{"compound": "Ag₅O₄PSe", "space_group": "#129", "system": "vacancy on the Ag sublattice, Wyckoff 2c, x = 0.25, y = 0.25, z = 0.03, in the chemical potential limit that most favors the defect", "method": "r²SCAN with HSE06 band edges", "defect formation energy at mid-gap [eV]": 0.59}
{"compound": "CoMg₁₄Ni", "space_group": "#38", "method": "r²SCAN", "size of the Ni NMR quadrupolar coupling C_Q [MHz]": 2.87, "highest pure quadrupole resonance frequency of nickel [MHz]": 1.45}
{"compound": "AlNi₄Ti₃", "space_group": "#123", "method": "r²SCAN", "real part ε_1 of the complex permittivity for 633 nm light": 7.8, "dielectric loss factor ε″ at 633 nm wavelength": 13}
{"compound": "H₆PdRb₂", "space_group": "#225", "system": "-0.5% (001) biaxial strain", "method": "PBEsol0", "cell volume per atom [Å³/atom]": 16.6}